Computed values

GaAl(H2S)BrCl5·H2O (space group P1, triclinic), gap: G0W0 by G0W0@r²SCAN -> computed E_g^dir (G0W0, no excitonic effects) 7.19 eV